Crystal & Symmetry & System & Theory & Remark & Result & measured \\
\hline
Zn2HgSnS4 & I-42m, no. 121 & -1% biaxial strain in the (001) plane & DFT-HSE06 & - & computed Eg (direct) 2.206 eV; harmonic average of the effective mass of holes over crystal directions 1.405 m_e; E_strained − E_unstrained 0.865 meV/atom; average in-plane stress (σxx + σyy)/2 (tensile > 0) -0.520 GPa & - \\
glassy As31Ge8Se47Si14 & - & - & r2SCAN+D3 & a learned potential made the glass & formation energy E_f -0.143 eV per atom & - \\
Ruddlesden-Popper ZrBa2O4 & I4/mmm, no. 139 & Vac_Ba defect, in the growth that favours it most & r2SCAN with HSE06 band edges & further charges may be stable & formation energy in the +2 charge state with the Fermi level at the valence band maximum 3.68 eV; formation energy in the 0 charge state with the Fermi level at the valence band maximum 4.40 eV; formation energy in the -1 charge state with the Fermi level at the valence band maximum 4.56 eV; formation energy in the -2 charge state with the Fermi level at the valence band maximum 5.62 eV & - \\
alpha-PbF2 & Pnma & - & DFT-r2SCAN & - & minimum Pb–F interatomic distance 2.41 angstrom & - \\
zinc-blende ZnSe & - & Ti_Zn defect & DD-RSH-CAM & - & transition level ε(2+/+) measured down from the CBM 2.92 eV & - \\
AlPdMg & Imma, no. 74 & - & DFT-r2SCAN & - & Pd 4d projected DOS at the Fermi level (states/eV per Pd atom) 0.18; Al 3p projected DOS at the Fermi level (states/eV per Al atom) 0.43 & - \\
GaCrV & P3m1, no. 156 & - & r2SCAN with spin–orbit coupling & - & V orbital moment for magnetization along the c axis -0.017 Bohr magnetons; orbital moment of V for a-axis magnetisation -0.015 Bohr magnetons & - \\
MgCdSeS & R3m & - & r2SCAN+rVV10 and r2SCAN & - & electron Fröhlich coupling constant 0.615; e⁻ polaron binding energy 23 meV; electron polaron effective mass 0.20 m_e; Frohlich coupling strength for holes 1.34; h⁺ polaron binding energy 51 meV; polaron-renormalized hole effective mass 1.1 m_e & - \\
Ga2InZn & P2_1/m, no. 11 & - & DFT-r2SCAN & - & minimum Zn–Ga interatomic distance 2.68 angstrom; minimum Zn–In interatomic distance 2.71 angstrom & - \\
Ga2Al2N3P & P3m1 & +1.6% biaxial strain in the (0001) plane & DFT-PBEsol & - & density of states within about 0.2 eV of the Fermi energy 0.046 states/eV per atom; E_strained − E_unstrained 6.039 meV/atom; average in-plane stress (σxx + σyy)/2 (tensile > 0) 4.601 GPa & - \\
chalcopyrite copper aluminum disulfide & - & - & r2SCAN+D3 & - & elastic stiffness c33 127 GPa; elastic stiffness c44 53.0 GPa; elastic stiffness c66 52.3 GPa & - \\
GeAsSe & Pnna, no. 52 & N_Se defect & DFT-HSE06 & - & transition level ε(+/0) measured from the VBM 0.61 eV; donor ionization energy (+/0) 1.71 eV; acceptor ionization energy (0/−) 0.88 eV; transition level ε(0/−) measured down from the CBM 1.43 eV & - \\
Sr7Ag2Au2 & Imm2 & - & DFT-r2SCAN & - & electronic DOS at the Fermi energy 0.63 per eV per atom & - \\
Pt2CoSc3 & Cmmm, no. 65 & - & DFT-r2SCAN & - & Sc 3d orbital occupancy per atom 1.9; scandium 3d band centre (filled states only, Fermi level at zero) -2.61 eV; Co 3d orbital occupancy per atom 7.8; cobalt 3d band centre (filled states only, Fermi level at zero) -2.13 eV; Pt 5d orbital occupancy per atom 9.0; platinum 5d band centre (filled states only, Fermi level at zero) -3.94 eV & - \\
ThTb6Se8 & C2/m, no. 12 & (001) slab & DFT-r2SCAN & - & adsorption energy E_ads of H at the r2SCAN level -0.38 eV & - \\
C20H24N4O6 & P-1, no. 2 & - & r2SCAN+rVV10 & - & minimum H–N interatomic distance 1.02 angstrom; minimum H–O interatomic distance 1.07 angstrom; minimum C–H interatomic distance 1.08 angstrom; minimum C–O interatomic distance 1.23 angstrom; C–C nearest-neighbor distance 1.33 angstrom; minimum C–N interatomic distance 1.34 angstrom & - \\
ordered Cd0.5Zn0.5S & P-4m2, no. 115 & at 300 K & DFT-r2SCAN & - & force from third-order IFCs as % of that from second-order IFCs at classical thermal displacements 21; 4ph percentage of the scattering rate of heat-carrying modes 23; coherence contribution to lattice thermal conductivity in percent 0.00 & - \\
ZrK2S3 & Cmcm, no. 63 & - & DFT-HSE06 & - & computed energy band gap 2.49 eV & - \\
ZnGeC & P-3m1, no. 164 & - & DFT-r2SCAN & - & crystal density 5.58 g/cm³; ΔE vs. competing phases 356 meV/atom; E_coh 3.97 eV per atom; N(EF) 0.22 per eV per atom & - \\
smithsonite (zinc carbonate) & R-3c, no. 167 & Vac_O defect & r2SCAN with HSE06 band edges & - & number of unpaired electrons (q = +2) 0.00; number of unpaired electrons (q = +1) 1; number of unpaired electrons (q = 0) 0.00; number of unpaired electrons (q = -1) 1; number of unpaired electrons (q = -2) 0.00 & - \\
ε-Ni3N(0001) on cubic BP(110) & - & - & r2SCAN+rVV10 with HSE06 band edges & this method failed a lab check: a barrier's change between two metals on one substrate & Schottky barrier to the conduction band 1.32 eV; Schottky barrier to the valence band 0.63 eV & - \\
AuHf2Si2 & P4/mbm, no. 127 & - & DFT-r2SCAN & - & Hf 5d projected DOS at the Fermi level (states/eV per Hf atom) 0.71; Au 5d projected DOS at the Fermi level (states/eV per Au atom) 0.12; Si 3p projected DOS at the Fermi level (states/eV per Si atom) 0.11 & - \\
hexagonal chromium disilicide & - & - & HSE06+D3 & - & computed lowest direct bandgap 1.67 eV & smallest direct gap 0.67 eV (optical absorption) \\
Al4NbZr & P6/mmm, no. 191 & - & DFT-r2SCAN & doubtful: the cell and its end members may not have kept one structure & E_mix (ref. NbAl2 and ZrAl2, both P6/mmm) 42.41 meV/atom & - \\